Formula & Space group & Method & Result \\
\hline
Ge1 O4 Sn1 & I$\bar{4}$m2 & SevenNet-l3i5 (machine-learned potential) & unit-cell volume 151.2 Å³; number of formula units Z 2 \\
D022 titanium trialuminide & - & DFT (PBE) & unit-cell volume (Z = 2) 127.4 Å³; volume per atom 15.92 Å³ \\
In1 N1 Ta1 & Cmc2$_1$ & r2SCAN meta-GGA & unit-cell volume 2324 Å³; number of formula units Z 48; volume per atom 16.14 Å³ \\
Ag2 Be1 Se4 Ti1 & I$\bar{4}$ & r2SCAN+rVV10 & unit-cell volume 367.4 Å³; number of formula units Z 2 \\
Br1 Cs2 H1 O1 & P2$_1$/m & r2SCAN+rVV10 & unit-cell volume 296.5 Å³; number of atoms in the cell 10; volume per atom 29.65 Å³ \\
Cu1 Nb1 O3 & R$\bar{3}$ & r2SCAN meta-GGA & unit-cell volume (hexagonal axes, Z = 6) 341.1 Å³ \\
Ba2 Mn1 Nb1 O6 & Pnma & r2SCAN+U & unit-cell volume 538.4 Å³; number of atoms in the cell 40; volume per atom 13.46 Å³ \\
Al9 Ir2 La1 & I4$_1$/amd & r2SCAN meta-GGA & unit-cell volume 801.6 Å³; number of formula units Z 4 \\
Sc1 Si1 Ti1 & P4/nmm & DFT (PBE) & unit-cell volume 109.1 Å³; number of formula units Z 2 \\
Ge1 S1 Sb4 Te6 & P$\bar{3}$m1 & SCAN+rVV10 & unit-cell volume 361.7 Å³; number of formula units Z 1 \\
As2 P1 Sc6 Se3 & C2/m & OFR2 & unit-cell volume (Z = 2) 471.7 Å³; volume per atom 19.65 Å³ \\
praseodymium aluminate & Pm$\bar{3}$m & r2SCAN meta-GGA & unit-cell volume (Z = 1) 53.35 Å³ \\